Calculated properties

At the HSE06 level, CeLi3Sb2 (P-3m1, trigonal) shows a high-frequency dielectric constant of 12.4, a n of 3.53, a birefringence of 0.032, a reflectivity below the band gap of 0.312 and an optical polarizability of 25.9 Å³ per formula unit.

At the r²SCAN level, ordered In0.5Ga1.5O3 (Cm, monoclinic) (temp. 600 K) shows a median group speed of heat-carrying modes in the direction of best heat conduction of 2.1 km/s and a median relaxation time τ of the heat carriers in the direction of maximum thermal conductivity of 1.1 ps.

At the HSE06 level, Mo5Hg2O16 (P2/c, monoclinic) shows a calculated electronic band gap of 3.23 eV.

According to r²SCAN, Ta2Ca3Na2O9 (R32, rhombohedral) has a n(Ta 5d) per atom summed over filled states of 2.4, a Ta 5d-band center vs. VBM (occupied states) of -3.15 eV, a n(O 2p) per atom summed over filled states of 5.1 and an O 2p-band center vs. VBM (occupied states) of -1.74 eV.

According to r²SCAN, La3SiN3Se2 (R-3, rhombohedral) has a NN Si–N separation of 1.73 Å, a NN La–N separation of 2.33 Å and a NN La–Se separation of 3.01 Å.

At the r2SCAN+rVV10 with HSE06 band edges level, Fd-3m C(100) on C2/c BiVO4(010) shows a VBO (C − BiVO4) of 1.79 eV and a CBO (C − BiVO4) of 3.95 eV.

According to r²SCAN, Zn2MgSr (Pnma, orthorhombic) has a density of states at the Fermi energy of 0.59 per eV per atom.

At the r²SCAN level, BiY2O2 (I4/mmm, tetragonal) shows a dν/dP of the highest-wavenumber mode of 6.4 cm-1/GPa, a mode Grüneisen parameter γ(ω_max) of 0.88, a minimum phonon Gruneisen parameter with a low-frequency cutoff of 50 cm-1 of 0.6 and an elastic bulk modulus of 74 GPa.

According to r²SCAN, TaAgO2F2 (P21/m, monoclinic) has an elastic constant C11 of 59.9 GPa, an elastic constant C12 of 44.7 GPa, an elastic constant C13 of 62.6 GPa, an elastic constant C22 of 207 GPa, an elastic constant C23 of 61.0 GPa and an elastic constant C33 of 147 GPa.

At the r²SCAN level, the (001) surface of beta-ZrSi (Cmcm) (ending in ZrSi over ZrSi) shows an electron work function of 3.54 eV.

According to r²SCAN, Ru5V2Si (Pbam, orthorhombic) has a density of states at the Fermi energy of 0.52 per eV per atom.

At the r2SCAN, against HSE06's band edges level, a Ni interstitial defect (Ni_i) in ordered Mg0.75Hg0.25S (P-43m, cubic) shows a donor ionization energy of 0.56 eV and a depth ΔE of the deepest defect level from the closer of Ec and Ev of 1.27 eV.

According to r²SCAN, Zn4Au3AgLa2 (P-4m2, tetragonal) has a NN Au–Zn separation of 2.57 Å, a NN Ag–Zn separation of 2.61 Å and a NN La–Au separation of 3.29 Å.

According to r²SCAN, CuPt2W (P4/mmm, tetragonal) has a mean Bader atomic volume of tungsten of 12.9 Å^3, a mean Bader atomic volume of platinum of 17.0 Å^3 and a mean Bader atomic volume of copper of 10.7 Å^3.

According to r2SCAN+U, PbFeGe3O7(OH)2·H2O (P21/m, monoclinic) has a hull distance of 0.0 meV atom⁻¹, a calculated density of 5.31 g cm⁻³ and a formation energy with SOC of -1.568 eV per atom.

At the SevenNet-0 (machine-learned potential) level, a neutral Mg-site vacancy (V_Mg) in ordered Mg0.5Zn0.5O (Pmc21, orthorhombic) (32-atom cell, μi = μi(pure element)) shows a formation energy E_f of 7.69 eV.

According to GW (G0W0@r2SCAN), ordered AlP0.25As0.75 (Pmm2, orthorhombic) (uniaxial strain ε = -4.5% along [001]) has a calculated smallest direct gap of 1.863 eV.

At the r²SCAN level, Mg2OS (Pmmn, orthorhombic) shows a Fröhlich polaron binding energy Ep (hole) of 202 meV and a Fröhlich binding energy for electrons of 114 meV.

At the r²SCAN level, NiFr2H4 (P42/mnm, tetragonal) shows a Vzz at the Fr nucleus of 9.09 ×10²¹ V/m², an asymmetry parameter of the electric field gradient at Fr of 0.00, a Vzz at the Ni nucleus of 0.81 ×10²¹ V/m², an asymmetry parameter of the electric field gradient at Ni of 0.85, a Ni quadrupolar coupling magnitude of 3.19 MHz and a maximum nickel nuclear quadrupole resonance (NQR) frequency of 1.77 MHz.

According to HSE06, Hg3Cd3S5Te (P3m1, trigonal) (remark: doubtful: the run may have ended in a false, metastable or unconverged electronic or spin state) has a calculated widest gap in the density of states around EF of 0.242 eV and a calculated HOMO-LUMO gap of 0.242 eV.

At the r2SCAN+rVV10 with HSE06 band edges level, Te vacancy in Mg5Te4Se (P3m1) (site 1b at 1/3 2/3 0.82) (remark: further charges may be stable) shows an ε(2+/0) − Ev of 1.58 eV and an Ec − ε(2+/0) of 1.13 eV.

At the PET-OMAD-S (machine-learned potential) level, AlCdBa (I4/mmm, tetragonal) (remark: without LO-TO splitting) shows a highest phonon wavenumber at q = 0 (without LO–TO splitting) of 228 1/cm.

At the r2SCAN-L level, Sn3Rh6SrAs (P-6m2, hexagonal) shows a DOS within ~0.4 eV of EF of 0.453 states/eV per atom.

According to r²SCAN, the (201) surface of CsZnAuSe2 (Cmme) has a surface energy of 0.32 J/m2.